At the r²SCAN level, AgRhIrO6 (space group P-31c) shows a field gradient Vzz (Ag) of 4.09 ×10²¹ V/m², a field gradient Vzz (Rh) of 2.74 ×10²¹ V/m², a field gradient's asymmetry (Rh) of 0.65, a field gradient Vzz (O) of -7.70 ×10²¹ V/m² and a field gradient's asymmetry (O) of 0.17.
At the r²SCAN level, CaMn₂GeN₄ (space group No. 121) shows an energy of formation of -0.62 eV/atom.
According to GGA-PBEsol, intermetallic RuCu₄Ni (space group No. 38) has a density of states within about 0.2 eV of the Fermi level of 0.818 states/eV per atom.
According to PET-OMat-S (machine-learned potential), FeNi7 (space group P-6m2) has a volume of 10.9 Å³/atom.